DFT results

Q: What does r2SCAN+rVV10 give for CrO₃ in Pnma?
A: The electrons per atom (filled shells, Cr 3d) is 3.9, the band centre from the valence band top (filled shells, Cr 3d) is -3.80 eV, the electrons per atom (filled shells, O 2p) is 4.5 and the band centre from the valence band top (filled shells, O 2p) is -2.37 eV.

Q: What does r2SCAN give for Pb4ScTa3O13 in R3m?
A: The electrons per atom (filled shells, Ta 5d) is 2.3, the band centre from the valence band top (filled shells, Ta 5d) is -3.72 eV, the electrons per atom (filled shells, O 2p) is 4.9 and the band centre from the valence band top (filled shells, O 2p) is -2.27 eV.

Task: estimate the r2SCAN result for MgY₂S₄ in Cmc2₁.
Answer: electrons per atom (filled shells, Y 4d) 1.7, electrons per atom (filled shells, S 3p) 4.9 and band centre from the valence band top (filled shells, S 3p) -2.10 eV

Task: estimate the r2SCAN result for delta-WC.
Answer: electrons per atom (filled shells, W 5d) 4.6, band centre from the Fermi level (filled shells, W 5d) -3.81 eV, electrons per atom (filled shells, C 2p) 3.3 and band centre from the Fermi level (filled shells, C 2p) -4.16 eV

Q: What does r2SCAN give for PtCu15Au4 in P4/mmm?
A: The electrons per atom (filled shells, Pt 5d) is 9.3, the band centre from the Fermi level (filled shells, Pt 5d) is -3.36 eV, the electrons per atom (filled shells, Cu 3d) is 9.8, the band centre from the Fermi level (filled shells, Cu 3d) is -2.73 eV, the electrons per atom (filled shells, Au 5d) is 9.7 and the band centre from the Fermi level (filled shells, Au 5d) is -5.29 eV.

Q: What does r2SCAN+rVV10 give for CsHgTe in Immm?
A: The electrons per atom (filled shells, Cs 5p) is 6.0, the band centre from the valence band top (filled shells, Cs 5p) is -9.17 eV, the electrons per atom (filled shells, Hg 5d) is 10, the band centre from the valence band top (filled shells, Hg 5d) is -7.21 eV, the electrons per atom (filled shells, Te 5s) is 1.9 and the band centre from the valence band top (filled shells, Te 5s) is -10.84 eV.

Q: What does r2SCAN give for SrAl12O19 in P63/mmc?
A: The electrons per atom (filled shells, Al 3p) is 0.7, the band centre from the valence band top (filled shells, Al 3p) is -4.27 eV, the electrons per atom (filled shells, O 2p) is 5.2 and the band centre from the valence band top (filled shells, O 2p) is -3.08 eV.

Q: What does r2SCAN give for PtNi₄Sc₅ in P4/mmm?
A: The electrons per atom (filled shells, Sc 3d) is 1.9, the band centre from the Fermi level (filled shells, Sc 3d) is -2.33 eV, the electrons per atom (filled shells, Ni 3d) is 8.9, the band centre from the Fermi level (filled shells, Ni 3d) is -2.10 eV, the electrons per atom (filled shells, Pt 5d) is 9.0 and the band centre from the Fermi level (filled shells, Pt 5d) is -3.91 eV.

Task: estimate the r2SCAN+rVV10 result for Sc₆MgTe₈ in Fm-3m.
Answer: electrons per atom (filled shells, Sc 3d) 1.9, band centre from the Fermi level (filled shells, Sc 3d) -3.05 eV, electrons per atom (filled shells, Te 5s) 1.7, band centre from the Fermi level (filled shells, Te 5s) -12.43 eV, electrons per atom (filled shells, Te 5p) 4.8 and band centre from the Fermi level (filled shells, Te 5p) -4.08 eV

Q: What does r2SCAN give for Pt₂CaSr₂ in Immm?
A: The electrons per atom (filled shells, Pt 5d) is 9.5 and the band centre from the Fermi level (filled shells, Pt 5d) is -2.85 eV.

Task: estimate the r2SCAN result for Ni₆Sc₁₂Te in Im-3.
Answer: electrons per atom (filled shells, Te 5p) 4.7 and band centre from the Fermi level (filled shells, Te 5p) -4.81 eV

Task: estimate the r2SCAN+rVV10 result for AuRb₄OI in Cmcm.
Answer: electrons per atom (filled shells, Rb 4p) 6.0, band centre from the valence band top (filled shells, Rb 4p) -11.79 eV, electrons per atom (filled shells, Au 5d) 10, band centre from the valence band top (filled shells, Au 5d) -3.47 eV, electrons per atom (filled shells, O 2p) 5.4 and band centre from the valence band top (filled shells, O 2p) -0.57 eV